Computed values

Compound, Symmetry, System, Method, Result
WTeSe, P63/mmc, randomly mixed alloy, HSE06, energy separation between the VBM and the lowest conduction band at the K point 1.71 eV
GaP0.109As0.891, F-43m, random alloy, HSE06, bandgap Eg (VBM → CB at L) 1.80 eV
ZrTe0.481S1.519, P-3m1, randomly mixed alloy, HSE06, "band gap from the valence band maximum to the conduction band edge near k = (0, 0.35, 0.33) 1.04 eV"
YV0.75P0.25O4, I41/amd, randomly mixed alloy, HSE06, "band gap from the valence band maximum to the conduction band edge near k = (0, 0, 0.19) 4.72 eV; band gap from the valence band maximum to the conduction band edge near k = (0.19, 0.19, 0) 4.72 eV; band gap from the valence band maximum to the conduction band edge near k = (0.36, 0.36, 0) 5.06 eV"
RuSi0.625Ge0.375, P213, randomly mixed alloy, HSE06, "band gap from the valence band maximum to the conduction band edge near k = (0.3, 0.22, 0) 0.68 eV; band gap from the valence band maximum to the conduction band edge near k = (0.33, 0.1, 0) 0.69 eV"
Mg0.25Zn0.75SiP2, I-42d, randomly mixed alloy, HSE06, "band gap from the valence band maximum to the conduction band edge near k = (0.1, 0, 1) 2.18 eV"